Task: estimate the r2SCAN+rVV10 result for monoclinic C18H14N4S3 [C2/c, no. 15].
Answer: unit-cell volume (156 atoms) 1624 Å³

Task: estimate the PET-OMat-S (machine-learned potential) result for tetragonal NiHfN2 [I4_1/amd, no. 141] (remark: not the ground state).
Answer: volume of the unit cell (16 atoms) 168.9 Å³ and volume per atom 10.56 Å³

Task: estimate the r²SCAN result for MnPt2Co3 [C2/m] (remark: doubtful).
Answer: unit-cell volume (12 atoms) 159.2 Å³ and volume per atom 13.27 Å³

Task: estimate the r2SCANh result for monoclinic CuMg7Hg8O16 [C2/m, no. 12].
Answer: unit cell volume 846.7 Å³ and number of atoms in the cell 64

Task: estimate the HSE03 result for LaPt4 [I4/mmm].
Answer: unit cell volume (Z = 2) 190.7 Å³

Q: What does PBE give for tetragonal CsCaSb [P4/nmm, no. 129]?
A: The unit cell volume (Z = 2) is 265.1 Å³.

Q: What does PBEsol give for tetragonal K4LiIrSn9 [I4mm, no. 107]?
A: The volume of the conventional unit cell is 1036 Å³ and the number of atoms in the cell is 30.

Task: estimate the PBE+D4 result for cubic Zn4Se3O [P-43m, no. 215].
Answer: unit cell volume (Z = 1) 158.3 Å³

Task: estimate the LDA result for monoclinic Sn2Ge2SeS2Te [Pm, no. 6].
Answer: cell volume V 192.2 Å³ and number of formula units Z 1

Q: What does PET-MAD-S 1.6 (machine-learned potential) give for NbRhCoAg [Pmmm]?
A: The volume of the unit cell is 57.52 Å³, the number of formula units Z is 1 and the volume per atom is 14.38 Å³.

Q: What does r2SCAN+rVV10 give for InAs [Pbam]?
A: The conventional cell volume (Z = 16) is 909.8 Å³.

Task: estimate the r²SCAN result for tetragonal CoCu8 [I4/mmm, no. 139].
Answer: unit cell volume (Z = 2) 206.7 Å³